Computed values

Q: What does r2SCAN+U give for orthorhombic nickel gallium oxide [Imma, #74]?
A: The magnetic moment is 0.00 μB per formula unit.

Task: estimate the r2SCAN meta-GGA result for cubic Ca₄Ru₆O₁₉ [I23, #197].
Answer: magnetic moment 0.00 μB per formula unit

Q: What does DFT (PBEsol) give for cubic monostrontium ruthenate [Pm3̄m, #221] (remark: doubtful)?
A: The magnetic moment is 1.38 μB per formula unit.

Q: What does DFT-LDA give for tetragonal MnCoAl₄ [P4/mmm, #123] (remark: another spin order may be lower)?
A: The magnetic moment is 1.18 μB per formula unit.

Q: What does PW91 give for rhombohedral Fe₂RuNi [R3̄m, #166] (remark: another spin order may be lower)?
A: The magnetic moment is 4.74 μB per formula unit.

Q: What does r2SCAN meta-GGA give for cubic La₃Co₄Si₄ [I4̄3m, #217]?
A: The magnetic moment is 0.00 μB per formula unit.

Task: estimate the DFT (PBEsol) result for monoclinic CaMnCl₄ [P2/m, #10] (remark: other calculations of this phase find no net moment).
Answer: magnetic moment 5.00 μB per formula unit

Task: estimate the r2SCAN meta-GGA result for Mg2Co3O8 [C2/m] (remark: the magnetic order is undecided).
Answer: magnetic moment 3.00 μB per formula unit

Q: What does r2SCAN meta-GGA give for tetragonal V₄Mn₃Rh [P4/mmm, #123]?
A: The magnetic moment is 0.30 μB per formula unit.

Task: estimate the r2SCAN+U result for monoclinic CrOF₂ [Cc, #9] (remark: the magnetic order is undecided).
Answer: magnetic moment 2.0 μB per formula unit

Task: estimate the r2SCAN meta-GGA result for rhombohedral cesium hexafluorotantalate(V) [R3̄, #148].
Answer: magnetic moment 0.00 μB per formula unit

Task: estimate the r2SCANh result for FeTeMoO6 [P21212] (remark: not the ground state).
Answer: magnetic moment 4.00 μB per formula unit

Task: estimate the r2SCAN meta-GGA result for SrPtSn2Sb [I4mm].
Answer: magnetic moment 0.00 μB per formula unit

Task: estimate the r2SCAN meta-GGA result for LuCu6O8 [Fm-3m].
Answer: magnetic moment 0.92 μB per formula unit

Q: What does DFT (PBE) give for orthorhombic ScMnPt [Amm2, #38]?
A: The magnetic moment is 0.00 μB per formula unit.

Q: What does DFT (PBE) give for tetragonal Na₃BeICl₄ [P4/nmm, #129]?
A: The magnetic moment is 0.00 μB per formula unit.

Task: estimate the LDA (VWN) result for cubic NaAc₂FeSe₆ [Fm3̄m, #225] (remark: another spin order may be lower).
Answer: magnetic moment 2.27 μB per formula unit

Q: What does r2SCAN+U give for monoclinic NaAlNpO₅ [C2/c, #15]?
A: The magnetic moment is 0.00 μB per formula unit.

Task: estimate the r2SCAN meta-GGA result for hexagonal RbMgVO₄ [P6₃, #173].
Answer: magnetic moment 0.00 μB per formula unit

Task: estimate the r2SCAN meta-GGA result for LaCuOS [P4/nmm].
Answer: magnetic moment 0.00 μB per formula unit

Task: estimate the r2SCAN meta-GGA result for tetragonal YbSe₂ [P4/nmm, #129].
Answer: magnetic moment 0.62 μB per formula unit

Q: What does r2SCAN+U give for trigonal nickel(II) metavanadate [P3̄1m, #162]?
A: The magnetic moment is 0.00 μB per formula unit.

Task: estimate the r2SCAN meta-GGA result for Mn2In2O7 [Fd-3m].
Answer: magnetic moment 6.00 μB per formula unit

Q: What does r2SCAN+rVV10 give for AuRhTeBr2 [P21/m]?
A: The magnetic moment is 0.00 μB per formula unit.